Simulation summary

formula; space group; system; functional; remark; result
Ag1 Cl6 Mg1 Ni1; C2/c; -; r2SCAN+U; -; magnetic moment 0.11 μB per atom
Cu1 Ni1 Pt1 Ta1; I-4m2; -; DFT-r2SCAN; -; DOS at the Fermi level 0.46 per eV per atom
Bi3 Os1 Th4; P2/c; -; r2SCAN+rVV10; -; bulk elastic modulus 77 GPa
Cd2 Hg1 Te3; P3m1; Se_Te (next to 3 Cd and 1 Hg), 1 in 12; DFT-r2SCAN; -; "lattice constant a 4.621 Å; cell length c 11.29 Å; average distance from the dopant site to its 4 nearest neighbors 2.707 Å; atomic volume change ΔΩ/Ω0 -1.563 %"
La1 O24 P6 Ti4; P1; -; r2SCAN+U; -; "formation energy relative to the convex hull 7 meV per atom; crystal density 3.30 g/cm^3"
Ca1 Pd9 Zr2; P4/mmm; -; DFT-r2SCAN; -; "Zr 4d electron count per atom (filled states) 2.8; EF-referenced center of mass of the occupied Zr 4d partial DOS -3.13 eV; Pd 4d electron count per atom (filled states) 9.4; EF-referenced center of mass of the occupied Pd 4d partial DOS -2.84 eV"
Hf2Co; Fd-3m; -; DFT-r2SCAN; -; enthalpy of formation -0.19 eV per atom
Hf2 Os1 Zn1; P21/m; -; DFT-r2SCAN; -; magnetic moment 0.00 μB per atom
platinum diphosphide (110)/indium antimonide (110) heterojunction; -; -; r2SCAN+rVV10 with HSE06 band edges; -; "VBO (film relative to the substrate) -0.29 eV; CBO (film relative to the substrate) 1.37 eV"
BeMn8SiB10O24Te2; P-4; -; r2SCAN+U; -; "shear modulus μ 69 GPa; E 181 GPa"
B1 C1 Na1; P63/mmc; -; derived from first-order quasi-harmonic phonons in HSE06 (with r2SCAN's k-mesh correction); -; thermoelastic relaxation strength ΔTE (HSE06, T = 300 K) 9.60 parts per thousand
β-ZrNBr; -; Br_N, in the growth that favours it most; r2SCAN+rVV10 with HSE06 band edges; further charges may be stable; formation energy (EF = Eg/2) 2.82 eV
B2 N3 Nd3; Cmmm; -; r2SCAN with the coupling to phonons; -; r2SCAN Sommerfeld coefficient 7.57 mJ/(mol K²)
RbTbS2(0001) deposited on calcium cyanamide (01-12); -; -; r2SCAN+rVV10; -; "interface separation energy 0.168 J/m2; closest atomic contact across the interface 3.32 Å; dipole potential step across the interface -0.322 eV"
Al2 Cu1 Pt2 Ru1; P-4m2; -; DFT-r2SCAN; -; enthalpy of formation -0.30 eV per atom
Al3 In4 P7; R3m; -; DFT-PBEsol; without LO-TO splitting; maximum zone-center phonon frequency (no LO-TO splitting) 454 cm-1
Cl1 H1 Hg1 O4; Pbcm; -; r2SCAN+rVV10 shifted to the HSE06 gap; -; "refractive index n along [100] at λ = 589 nm 1.80; n (E ∥ b, λ = 589 nm) 1.75; n (E ∥ c, λ = 589 nm) 1.92"
AgNiSbS3; P212121; interstitial S, in the growth that favours it most; r2SCAN with HSE06 band edges; further charges may be stable; formation energy (EF = Eg/2) 1.45 eV
LaCeCu2Si2; P-3m1; 1 + 1 superlattice; DFT-PBEsol; -; "crystal density 6.455 g/cm^3; ⟨dNN⟩ 2.630 Å; lattice constant a 4.136 Å; cell length c 8.029 Å; mean separation ⟨d⟩ between cerium and its 12 closest neighbors 3.049 Å; mean separation ⟨d⟩ between lanthanum and its 12 closest neighbors 3.192 Å"
MnCr2Se6; C2/m; at 300 K; r2SCAN+rVV10; -; "median mean free path of heat carriers 43 nm; median group velocity of heat-carrying phonons 2.0 km s⁻¹; median relaxation time of heat-carrying phonons 20 ps"
Ba1 Pt1 Sr1; P3m1; -; r2SCAN+rVV10; -; "real part of the dielectric constant at a wavelength of 633 nm -3.3; ε2 at 633 nm 7.0"
NaAgS2O3·H2O; Pc; -; DFT-r2SCAN; -; "first-order pressure coefficient of the electronic gap 54.4 meV/GPa; calculated V(dE_g/dV) -1.76 eV; calculated direct band gap deformation potential ∂Eg,dir/∂ln V -1.76 eV; inverse volume compressibility 32.3 GPa"
B1 P1 Si2; I-42d; -; DFT-PBEsol; without LO-TO splitting; maximum zone-center phonon frequency (no LO-TO splitting) 766 cm-1
Fe8 Mn1 Pd1 Pt2; Pm; neutral N_i, 24-atom cell; DFT-PBEsol; not the ground state; max. displacement of host atoms 0.136 Å
Ag1 As1 Ba1; P63/mmc; Sr_Ag, in the growth that favours it most; r2SCAN+rVV10 with HSE06 band edges; -; formation energy (EF = Eg/2) 1.54 eV
Al12 Rh1 Sc4; Im-3m; -; DFT-r2SCAN; -; DOS at the Fermi level 0.31 per eV per atom
Hf2 In3; P4/m; -; DFT-r2SCAN; -; enthalpy of formation -0.25 eV per atom
Sr2HfIrO6; Fm-3m; -; DFT-HSE06; -; size of the largest magnetic moment inside any iridium atomic sphere 0.51 μB
amorphous Al3O3N; -; Ni on Al's site; DFT-HSE06; "this method missed its lab check in oxides; a learned potential made the glass; only 2 of 6 sites gave a value"; "SD of vertical charge transition level from E_VBM across defect sites (q: +1 → 0) 0.60 eV; SD of vertical charge transition level from E_VBM across defect sites (q: -1 → -2) 0.09 eV"
(100) Ni3 O6 Tl1 surface; C2/m; 9.4 Å film; DFT (LDA); doubtful: it includes the strain energy of another functional's geometry; specific surface energy 1.20 J/m2
Al2 Ba6 Mg1; Immm; -; DFT-r2SCAN; -; "Al–Al nearest-neighbor distance 2.63 Å; Ba–Al nearest-neighbor distance 3.57 Å; Ba–Mg nearest-neighbor distance 3.82 Å"
Au5 Mn1; P-62m; at 3 GPa; DFT-HSE06; -; frequency of the lowest Γ-point optical mode (negative values denote imaginary frequencies) 57.91 cm-1